Simulation summary

- VTi₄O₈ (P1, No. 1): r2SCAN+U total magnetic moment per formula unit 0.00 μB
- ReScC₂ (R3m, No. 160): r2SCAN total spin moment 0.00 μB per formula unit